## SrGeSb2O8 [C2/m]
MACE-MPA-0 (machine-learned potential) results
shear modulus (Hill average): 31.43 GPa
Young's modulus (Hill average): 77.84 GPa
Poisson's ratio (Hill average): 0.238
longitudinal speed of sound in a polycrystal: 4.331 km/s
transverse speed of sound in a polycrystal: 2.539 km/s
elastic Debye temperature: 339.1 K

## Ir₂Bi₅O₁₂ [C2/m, monoclinic]
MACE-MPA-0 (machine-learned potential) results
shear modulus (Hill average): 36.20 GPa
Young's modulus (Hill average): 97.22 GPa
Poisson's ratio (Hill average): 0.343
longitudinal speed of sound in a polycrystal: 4.000 km/s
transverse speed of sound in a polycrystal: 1.956 km/s
elastic Debye temperature: 265.4 K

## Ta2Ni3PdAu2 [C222]
EAM (force field) results
shear modulus (Hill average): 35.25 GPa
Young's modulus (Hill average): 98.88 GPa
highest zone-centre vibration of the computed cell: 224.6 cm⁻¹
energy of mixing from TaPd2Au and TaNi2Au in the I4/mmm structure: 4.511 meV/atom
Poisson's ratio (Hill average): 0.403
longitudinal speed of sound in a polycrystal: 3.852 km/s

## LiScTe₂ [P-3m1, trigonal]
PET-OMAD-S (machine-learned potential) results
shear modulus (Hill average): 26.56 GPa
Young's modulus (Hill average): 62.98 GPa
elastic constant C11: 77.36 GPa
elastic constant C12: 21.94 GPa
elastic constant C13: 14.07 GPa
elastic constant C33: 52.89 GPa

## CsLiGeF₆ [P312, trigonal]
PBEsol+D3 results
shear modulus (Hill average): 12.97 GPa
Young's modulus (Hill average): 34.52 GPa
elastic constant C11: 51.51 GPa
elastic constant C12: 25.01 GPa
elastic constant C13: 23.40 GPa

## GaS [Cm, monoclinic]
r²SCAN+D3(BJ) results
shear modulus (Hill average): 22.83 GPa
Young's modulus (Hill average): 56.45 GPa
Poisson's ratio (Hill average): 0.236

## Ru₃Pt₂PdNi₆ [Pmm2, orthorhombic]
SevenNet-l3i5 (machine-learned potential) results
shear modulus (Hill average): 70.90 GPa
Young's modulus (Hill average): 192.1 GPa
Poisson's ratio (Hill average): 0.355
longitudinal speed of sound in a polycrystal: 5.059 km/s
transverse speed of sound in a polycrystal: 2.398 km/s
elastic Debye temperature: 342.2 K

## VPt₃Zn₂ [P4/mmm, tetragonal]
SevenNet-l3i5 (machine-learned potential) results
shear modulus (Hill average): 53.97 GPa
Young's modulus (Hill average): 146.4 GPa
elastic constant C11: 292.6 GPa
elastic constant C12: 131.9 GPa
elastic constant C13: 136.3 GPa
elastic constant C33: 181.2 GPa

## MoRh₆Ga [P4/mmm, tetragonal]
SevenNet-0 (machine-learned potential) results
shear modulus (Hill average): 53.52 GPa
Young's modulus (Hill average): 149.6 GPa
elastic constant C11: 335.3 GPa
elastic constant C12: 175.1 GPa
elastic constant C13: 220.5 GPa
elastic constant C33: 280.1 GPa

## LaCdSi [P6₃/mmc, hexagonal]
PET-OMat-S (machine-learned potential) results
shear modulus (Hill average): 35.50 GPa
Young's modulus (Hill average): 89.10 GPa
elastic constant C11: 120.7 GPa
elastic constant C12: 31.94 GPa
elastic constant C13: 49.55 GPa
elastic constant C33: 62.59 GPa

## LaYCd₆ [P4/nmm, tetragonal], 2 + 2 superlattice
PBEsol results
shear modulus (Hill average): 25.17 GPa
Young's modulus (Hill average): 66.90 GPa
Poisson's ratio (Hill average): 0.329
longitudinal speed of sound in a polycrystal: 3.479 km/s
transverse speed of sound in a polycrystal: 1.756 km/s
elastic Debye temperature: 206.3 K

## W₅Ti₃ [P-4m2, tetragonal]
EAM (force field) results
shear modulus (Hill average): 109.6 GPa
Young's modulus (Hill average): 284.0 GPa
elastic constant C11: 437.8 GPa
elastic constant C12: 121.9 GPa
elastic constant C13: 126.3 GPa
elastic constant C33: 467.8 GPa

## Ag2CuPS4 [I-4]
PET-OMAD-S (machine-learned potential) results
shear modulus (Hill average): 18.71 GPa
Young's modulus (Hill average): 51.72 GPa
elastic constant C11: 95.12 GPa
elastic constant C12: 69.22 GPa
elastic constant C13: 63.23 GPa
elastic constant C33: 80.99 GPa

## AgSeSTaO₇ [Ama2, orthorhombic]
MACE-MPA-0+D3(BJ) (machine-learned potential) results
shear modulus (Hill average): 25.85 GPa
Young's modulus (Hill average): 62.17 GPa
highest zone-centre vibration of the computed cell: 917.8 cm⁻¹
energy of mixing from AgSe2TaO7 and AgS2TaO7 in the Cmcm structure: 2.712 meV/atom
Poisson's ratio (Hill average): 0.203

## Nb₄C₃N [Fmm2, orthorhombic]
MACE-MPA-0 (machine-learned potential) results
shear modulus (Hill average): 84.71 GPa
Young's modulus (Hill average): 233.3 GPa
highest zone-centre vibration of the computed cell: 500.2 cm⁻¹
energy of mixing from NbN and NbC in the P-6m2 structure: 31.81 meV/atom
Poisson's ratio (Hill average): 0.377
longitudinal speed of sound in a polycrystal: 7.527 km/s

## Ba2TlNbO6 [Fm-3m]
MACE-MPA-0 (machine-learned potential) results
shear modulus (Hill average): 52.57 GPa
Young's modulus (Hill average): 137.1 GPa
energy relative to the I4/m structure: 7.18 meV/atom
Poisson's ratio (Hill average): 0.303
longitudinal speed of sound in a polycrystal: 5.141 km/s
transverse speed of sound in a polycrystal: 2.731 km/s

## CaAg₆Sb₂ [P4/mmm, tetragonal]
PBEsol results
remark: doubtful
shear modulus (Hill average): 21.37 GPa
Young's modulus (Hill average): 58.57 GPa
elastic constant C11: 100.4 GPa
elastic constant C33: 122.3 GPa
Poisson's ratio (Hill average): 0.370
longitudinal speed of sound in a polycrystal: 3.538 km/s

## NaInSnF6 [P312]
PET-MAD-S 1.6 (machine-learned potential) results
shear modulus (Hill average): 6.35 GPa
Young's modulus (Hill average): 17.54 GPa
elastic constant C11: 40.19 GPa
elastic constant C12: 28.39 GPa
elastic constant C13: 18.24 GPa
elastic constant C33: 25.53 GPa

## Cd₃Be₃S₂Se₄ [P3m1, trigonal]
PET-OMat-S (machine-learned potential) results
shear modulus (Hill average): 23.25 GPa
Young's modulus (Hill average): 61.34 GPa
elastic constant C11: 76.94 GPa
elastic constant C12: 39.83 GPa
elastic constant C13: 37.53 GPa
elastic constant C33: 139.4 GPa

## TlHBr2 [I4/mcm]
SG4 results
shear modulus (Hill average): 6.77 GPa
Young's modulus (Hill average): 17.77 GPa
elastic constant C11: 28.11 GPa
elastic constant C12: 16.59 GPa
elastic constant C13: 11.52 GPa

## Sc₆GaN₇ [Immm, orthorhombic]
MACE-MPA-0 (machine-learned potential) results
shear modulus (Hill average): 139.6 GPa
Young's modulus (Hill average): 337.6 GPa
Poisson's ratio (Hill average): 0.209
longitudinal speed of sound in a polycrystal: 9.075 km/s
transverse speed of sound in a polycrystal: 5.502 km/s
elastic Debye temperature: 807.8 K

## HfZrGa₂Sn₄ [Cmme, orthorhombic], 2 + 2 superlattice
PET-OMAD-S (machine-learned potential) results
shear modulus (Hill average): 24.36 GPa
Young's modulus (Hill average): 67.06 GPa
Poisson's ratio (Hill average): 0.377
longitudinal speed of sound in a polycrystal: 3.732 km/s
transverse speed of sound in a polycrystal: 1.660 km/s
elastic Debye temperature: 202.9 K

## Zn2Hg4STe5 [P3m1]
PET-OMAD-S (machine-learned potential) results
shear modulus (Hill average): 14.04 GPa
Young's modulus (Hill average): 38.15 GPa
elastic constant C11: 67.09 GPa
elastic constant C12: 32.55 GPa
elastic constant C13: 31.32 GPa
elastic constant C33: 79.87 GPa

## HfVO4 [C2/m]
MACE-MPA-0 (machine-learned potential) results
shear modulus (Hill average): 47.02 GPa
Young's modulus (Hill average): 126.5 GPa
Poisson's ratio (Hill average): 0.345
longitudinal speed of sound in a polycrystal: 5.732 km/s
transverse speed of sound in a polycrystal: 2.788 km/s
elastic Debye temperature: 392.4 K

## ZrCrPt₆ [P4/mmm, tetragonal]
SevenNet-l3i5 (machine-learned potential) results
shear modulus (Hill average): 68.63 GPa
Young's modulus (Hill average): 186.1 GPa
elastic constant C11: 276.7 GPa
elastic constant C12: 184.2 GPa
elastic constant C13: 178.6 GPa
elastic constant C33: 299.5 GPa

## NbVF₆ [I4/mmm, tetragonal]
r2SCAN results
shear modulus (Hill average): 28.96 GPa
Young's modulus (Hill average): 78.34 GPa
largest spin moment on one atom: 2.251 μB
Poisson's ratio (Hill average): 0.353

## BeCd₆Te₇ [R3, rhombohedral]
PET-OMAD-S+D3(BJ) (machine-learned potential) results
shear modulus (Hill average): 14.81 GPa
Young's modulus (Hill average): 40.22 GPa
elastic constant C11: 70.58 GPa
elastic constant C12: 36.38 GPa
elastic constant C13: 33.45 GPa
elastic constant C33: 76.38 GPa

## Ba₂IrPtIn₄ [Amm2, orthorhombic]
PET-OMat-S (machine-learned potential) results
shear modulus (Hill average): 18.79 GPa
Young's modulus (Hill average): 49.69 GPa
Poisson's ratio (Hill average): 0.322
longitudinal speed of sound in a polycrystal: 2.912 km/s
transverse speed of sound in a polycrystal: 1.491 km/s
elastic Debye temperature: 164.7 K

## CoPt₂Cu₂ [P-3m1, trigonal]
MACE-MPA-0 (machine-learned potential) results
shear modulus (Hill average): 76.31 GPa
Young's modulus (Hill average): 202.5 GPa
elastic constant C11: 329.3 GPa
elastic constant C12: 160.5 GPa
elastic constant C13: 120.7 GPa
elastic constant C33: 299.4 GPa

## Zn₂CdHgS₃Se [Amm2, orthorhombic]
Stillinger-Weber (force field) results
shear modulus (Hill average): 29.59 GPa
Young's modulus (Hill average): 77.72 GPa
highest zone-centre vibration of the computed cell: 431.4 cm⁻¹
energy of mixing from Cd3HgS3Se and Zn3HgS3Se in the Amm2 structure: 10.89 meV/atom
Poisson's ratio (Hill average): 0.313
longitudinal speed of sound in a polycrystal: 4.418 km/s

## TaAg₅ [C2/m, monoclinic]
PET-OMat-S (machine-learned potential) results
shear modulus (Hill average): 29.55 GPa
Young's modulus (Hill average): 81.25 GPa
Poisson's ratio (Hill average): 0.375
longitudinal speed of sound in a polycrystal: 3.618 km/s
transverse speed of sound in a polycrystal: 1.619 km/s
elastic Debye temperature: 208.7 K

## Mg4ZnO5 [R3m]
SevenNet-l3i5 (machine-learned potential) results
shear modulus (Hill average): 44.76 GPa
Young's modulus (Hill average): 119.2 GPa
elastic constant C11: 198.6 GPa
elastic constant C12: 86.86 GPa
elastic constant C13: 68.82 GPa
elastic constant C33: 214.0 GPa